Computed values

Compound	Symmetry	Functional	Remark	Result
Tb$_{2}$Te$_{3}$	Fddd	HSE06 hybrid DFT	-	unit cell volume 2841 Å³; number of formula units Z 16
Ir$_{2}$As$_{3}$Te	P2$_{1}$	r2SCAN meta-GGA	-	volume of the conventional unit cell (12 atoms) 225.6 Å³
anatase HfO2	I41/amd	r2SCAN meta-GGA	-	conventional cell volume (Z = 4) 168.1 Å³
SnGeSe3S	Pm	PBE+D3(BJ)	-	unit cell volume 137.9 Å³; number of formula units Z 1
Ba$_{2}$HgBr$_{6}$	P2$_{1}$/c	r2SCAN+rVV10	-	unit-cell volume 592.2 Å³; number of atoms in the cell 18
Mo$_{4}$AuGeC$_{2}$	P$\bar{6}$m2	MS-B86bl	-	cell volume V 108.2 Å³; number of formula units Z 1
Ba$_{3}$ZrTi$_{2}$O$_{9}$	Pmm2	rigid-ion Morse (force field)	doubtful	cell volume V 203.0 Å³; number of atoms in the cell 15
Co$_{6}$Zn$_{2}$CdSi$_{3}$	Cmmm	TM	-	cell volume V (Z = 2) 272.1 Å³
Fe$_{2}$PtPdNi$_{4}$	Pmm2	r2SCAN meta-GGA	-	unit cell volume (Z = 1) 97.36 Å³
Ta$_{2}$Ti$_{2}$GeSi	P4mm	LAK	-	unit cell volume 97.94 Å³; number of formula units Z 1
In$_{3}$Al$_{5}$	P2/m	r2SCAN meta-GGA	doubtful: the cells may differ in a second way, such as a distortion that only some of them made, so their differences needn't come from the stated change	unit cell volume 159.9 Å³; number of formula units Z 1
C$_{2}$Si$_{3}$	Imm2	DFT (PBEsol)	-	cell volume 235.5 Å³; number of formula units Z 4
In$_{3}$Al$_{2}$P$_{5}$	R3m	r2SCAN meta-GGA	-	unit cell volume (hexagonal axes, 30 atoms) 705.6 Å³
Pb4SSe3	Pmm2	rev-vdW-DF2	-	unit cell volume 227.1 Å³; number of formula units Z 1; volume per atom 28.39 Å³
Zr$_{2}$SnSSe$_{5}$	Cm	r2SCAN+D3(BJ)	-	volume of the unit cell 462.4 Å³; number of formula units Z 2
MgZnSb$_{2}$O$_{7}$	C2	r2SCAN-L	-	unit cell volume (Z = 2) 302.0 Å³
BaHBr2	Pm	r2SCAN meta-GGA	-	cell volume 243.9 Å³; number of atoms in the cell 8; volume per atom 30.49 Å³
Th9Fe2As8	R-3m	DFT (PBE)	-	unit cell volume (hexagonal axes) 1471 Å³; number of atoms in the cell 57
Nb$_{4}$Ge$_{3}$Sn	Pm	HSE06 hybrid DFT	-	unit cell volume 153.6 Å³; number of formula units Z 1
KTi2CP	P4mm	DFT (PBEsol)	-	conventional cell volume (Z = 1) 107.5 Å³
CsSbCl$_{6}$	R$\bar{3}$	DFT (PBE)	-	volume of the conventional unit cell (hexagonal axes, 24 atoms) 834.7 Å³
K2Si4O9	P-1	MACE-MPA-0 (machine-learned potential)	-	unit cell volume 505.1 Å³; number of atoms in the cell 30; volume per atom 16.84 Å³
Ba7O4I6	P-1	r2SCAN+rVV10	-	unit-cell volume (17 atoms) 619.5 Å³
H-phase Ti$_{2}$CS	-	BEEF-vdW	-	volume of the conventional unit cell (8 atoms) 100.3 Å³
Hf3TiO8	P-43m	revPBE	-	conventional cell volume 133.6 Å³; number of formula units Z 1; volume per atom 11.13 Å³
Ba$_{5}$Ca$_{3}$Cd$_{2}$	P1	MACE-MPA-0 (machine-learned potential)	-	unit cell volume 465.0 Å³; number of formula units Z 1; volume per atom 46.50 Å³
Sc$_{2}$In$_{2}$Ga$_{3}$N$_{7}$	Cm	r2SCAN meta-GGA	-	cell volume V (Z = 2) 309.1 Å³
ZrAu$_{2}$Al	P6$_{3}$/mmc	r2SCAN meta-GGA	-	volume of the unit cell (Z = 2) 147.8 Å³
4H-SnS$_{2}$	P6$_{3}$mc	DFT-LDA	-	volume of the unit cell (6 atoms) 129.1 Å³
InAl$_{2}$P$_{3}$	I$\bar{4}$m2	DFT (PBEsol)	-	unit-cell volume 263.8 Å³; number of formula units Z 2
YZnPO	R$\bar{3}$m	r2SCAN meta-GGA	-	volume of the unit cell (hexagonal axes, Z = 6) 393.8 Å³
Ti4Ru5Ge	P4/mmm	r2SCAN meta-GGA	-	cell volume V 142.2 Å³; number of atoms in the cell 10